Q: What does SevenNet-l3i5 (machine-learned potential) give for Hg6Sb3As in No. 166?
A: The unit cell volume (hexagonal axes) is 967.7 Å³, the number of atoms in the cell is 30 and the volume per atom is 32.26 Å³.

Q: What does r2SCAN give for BaMg2Sb2 in No. 164?
A: The unit cell volume is 162.5 Å³, the number of formula units Z is 1 and the volume per atom is 32.51 Å³.

Task: estimate the PET-MAD-S 1.6 (machine-learned potential) result for monteponite (CdO).
Answer: cell volume V 104.1 Å³, number of atoms in the cell 8 and volume per atom 13.01 Å³

Task: estimate the vdW-DF2 result for TaAgZn2 in No. 99.
Answer: volume of the unit cell 71.07 Å³ and number of atoms in the cell 4

Q: What does MACE-MPA-0 (machine-learned potential) give for La2FeZrS6 in Fm-3m?
A: The unit cell volume (Z = 4) is 862.6 Å³ and the volume per atom is 21.56 Å³.

Q: What does OFR2 give for LaPtGe2Si in I4mm?
A: The volume of the conventional unit cell (Z = 2) is 192.8 Å³.

Q: What does SevenNet-0+D3(BJ) (machine-learned potential) give for Sb2Se3 in No. 62?
A: The unit cell volume is 521.3 Å³ and the number of atoms in the cell is 20.

Task: estimate the r2SCAN result for YIrSi3 in No. 107.
Answer: conventional cell volume (Z = 2) 170.5 Å³ and volume per atom 17.05 Å³

Q: What does r2SCAN give for ScPdAu in No. 107?
A: The unit cell volume is 105.4 Å³ and the number of formula units Z is 2.

Task: estimate the r2SCAN+SOC result for HfMoSi2C4 in No. 156.
Answer: volume of the conventional unit cell (8 atoms) 98.82 Å³

Q: What does optB88-vdW give for Pb2ZnF6 in No. 139?
A: The conventional cell volume is 255.0 Å³ and the number of atoms in the cell is 18.

Q: What does HSE06 give for Cu2ZnTiS4 in No. 31?
A: The cell volume V is 307.5 Å³ and the number of atoms in the cell is 16.

Task: estimate the PBE+D3 result for Ag2CO3 in No. 15.
Answer: unit cell volume 313.7 Å³, number of formula units Z 4 and volume per atom 13.07 Å³

Q: What does r2SCAN+rVV10 give for Cd8Te7Se in No. 216?
A: The volume of the conventional unit cell (64 atoms) is 2163 Å³ and the volume per atom is 33.79 Å³.

Task: estimate the r2SCAN+rVV10 result for Eu2IBrF2 in No. 51.
Answer: unit cell volume 284.6 Å³ and number of atoms in the cell 12

Q: What does MACE-MPA-0 (machine-learned potential) give for CsScTe2 in No. 194?
A: The unit cell volume (Z = 2) is 292.5 Å³.

Q: What does r2SCAN give for TmMg8 in No. 162?
A: The conventional cell volume (9 atoms) is 210.6 Å³ and the volume per atom is 23.40 Å³.

Task: estimate the r2SCAN result for Pt6Cu2Al in No. 136.
Answer: volume of the unit cell (Z = 2) 255.4 Å³ and volume per atom 14.19 Å³

Q: What does r2SCAN give for TiGeTe in No. 129?
A: The conventional cell volume is 130.4 Å³, the number of formula units Z is 2 and the volume per atom is 21.74 Å³.

Task: estimate the r2SCAN+SOC result for pyrite-type PbO2.
Answer: unit cell volume (Z = 4) 154.2 Å³

Q: What does r2SCAN give for Ni3Nb7O20 in Cmmm?
A: The volume of the conventional unit cell (60 atoms) is 679.2 Å³.

Q: What does PBEsol give for Zn3Hg3Se5Te in No. 156?
A: The conventional cell volume is 316.5 Å³ and the number of atoms in the cell is 12.

Task: estimate the r2SCAN result for Ga3BP4 in R3m.
Answer: unit cell volume (hexagonal axes) 434.5 Å³ and number of formula units Z 3

Task: estimate the r2SCAN result for NaLiSiO3 in Cc.
Answer: cell volume (Z = 4) 266.9 Å³

Q: What does PBEsol give for Ba3Zr2SnO9 in Cmmm?
A: The cell volume V is 435.5 Å³ and the number of formula units Z is 2.

Q: What does PET-MAD-S 1.6+D3(BJ) (machine-learned potential) give for ZnGeN2 in No. 156?
A: The unit-cell volume (4 atoms) is 45.60 Å³.

Task: estimate the r2SCAN result for CaSc2ZrO6 in No. 146.
Answer: volume of the conventional unit cell (hexagonal axes) 375.6 Å³ and number of atoms in the cell 30

Task: estimate the PBE result for CsCl-type YCu.
Answer: cell volume (Z = 1) 42.02 Å³

Task: estimate the r2SCAN result for ZrTiNi6 in No. 65.
Answer: volume of the conventional unit cell (16 atoms) 194.9 Å³ and volume per atom 12.18 Å³

Task: estimate the rVV10 result for BiSbSe2Te in Cm.
Answer: unit-cell volume 620.4 Å³ and number of formula units Z 4

Q: What does PET-OMat-S (machine-learned potential) give for HfVO4 in No. 18?
A: The volume of the conventional unit cell is 136.2 Å³ and the number of atoms in the cell is 12.

Q: What does optB86b-vdW give for HfSiS in No. 129?
A: The unit cell volume is 99.18 Å³ and the number of formula units Z is 2.